## VW6Mo2As (P4/nmm, No. 129)
r²SCAN results
cell volume (20 atoms): 313.6 Å³

## Li2Mg (I4/mmm, No. 139)
r²SCAN results
cell volume (Z = 2): 121.7 Å³

## Zr3In (Pm-3m, No. 221)
PBE results
cell volume V (4 atoms): 89.40 Å³
volume per atom: 22.35 Å³

## BaNiGe (Pnma, No. 62)
r2SCAN+rVV10 results
unit cell volume: 296.7 Å³
number of atoms in the cell: 12

## SrCaTe2 (P-3m1, No. 164)
r²SCAN results
unit cell volume: 420.5 Å³
number of atoms in the cell: 12
volume per atom: 35.04 Å³

## Rb2BeSiS4 (C2)
PBE results
conventional cell volume (Z = 2): 439.4 Å³

## V3FeCo4 (I4/mmm, No. 139)
PBEsol results
volume of the unit cell (16 atoms): 174.2 Å³
volume per atom: 10.89 Å³

## In2SnGeSe4 (P2/m)
LDA results
unit cell volume: 189.4 Å³
number of atoms in the cell: 8

## RbCsZnO2 (I4mm, No. 107)
HSE06 results
unit cell volume (Z = 2): 256.3 Å³
volume per atom: 25.63 Å³

## KSc2PaS4 (R-3m, No. 166)
r²SCAN results
unit cell volume (hexagonal axes): 502.6 Å³
number of formula units Z: 3
volume per atom: 20.94 Å³

## BaPbZr2O6 (Imm2, No. 44)
HSE06 results
volume of the conventional unit cell: 293.6 Å³
number of atoms in the cell: 20

## BaSr4 (R-3m, No. 166)
r²SCAN results
conventional cell volume (hexagonal axes): 861.1 Å³
number of formula units Z: 3

## Cs6BeGe8 (Fmm2, No. 42)
HSE06 results
conventional cell volume (Z = 12): 6556 Å³
volume per atom: 36.42 Å³

## Cd3Hg2SSe4 (R3m, No. 160)
PBEsol results
unit cell volume (hexagonal axes, 30 atoms): 830.9 Å³
volume per atom: 27.70 Å³

## delafossite copper aluminum dioxide (R-3m, No. 166)
r²SCAN results
conventional cell volume (hexagonal axes): 118.8 Å³
number of atoms in the cell: 12
volume per atom: 9.900 Å³

## NaAsF4 (P21212, No. 18)
r²SCAN results
unit cell volume (12 atoms): 179.9 Å³

## B1 zirconium(IV) carbide
r²SCAN results
cell volume: 104.7 Å³
number of atoms in the cell: 8

## Sr2Si3Al5 (P-4m2, No. 115)
r²SCAN results
unit cell volume: 211.3 Å³
number of formula units Z: 1

## Ti3Pt2NiSi3 (P3m1, No. 156)
r²SCAN results
volume of the conventional unit cell (Z = 1): 144.1 Å³
volume per atom: 16.01 Å³

## Pb4Se2STe (Cm, No. 8)
HSE06 results
unit-cell volume: 477.8 Å³
number of formula units Z: 2

## C (Ia-3)
WC results
unit cell volume (16 atoms): 88.30 Å³

## rutile SnO2 (P42/mnm)
PET-OMAD-S (machine-learned potential) results
cell volume: 73.08 Å³
number of atoms in the cell: 6

## MnRhAl2 (I4/mmm)
r2SCAN+rVV10 results
unit cell volume (Z = 2): 108.3 Å³

## Ta3NbV8 (P3m1, No. 156)
r²SCAN results
conventional cell volume: 179.4 Å³
number of atoms in the cell: 12

## Na2Ge2S5 (Cmcm, No. 63)
r2SCAN+rVV10 results
unit cell volume: 1711 Å³
number of formula units Z: 8

## BaPb(SO4)2 (Pmc21, No. 26)
r²SCAN results
volume of the conventional unit cell: 331.7 Å³
number of atoms in the cell: 24

## Mn3In2Sb3O14 (C2/m)
r2SCAN+U results
unit cell volume (Z = 2): 517.9 Å³

## Ba5In4Te4S7 (Imm2, No. 44)
vdW-DF-cx results
unit cell volume (40 atoms): 1236 Å³

## La2S3 (Pnma)
MACE-MPA-0 (machine-learned potential) results
volume of the unit cell: 502.4 Å³
number of atoms in the cell: 20

## TiZnGa (P63/mmc)
r²SCAN results
cell volume V (6 atoms): 90.38 Å³
volume per atom: 15.06 Å³

## TaFeAl10 (P312, No. 149)
PET-OMat-S (machine-learned potential) results
cell volume V: 184.3 Å³
number of atoms in the cell: 12

## Li3CoFeO5 (P21)
r2SCAN+U results
volume of the conventional unit cell: 215.4 Å³
number of formula units Z: 2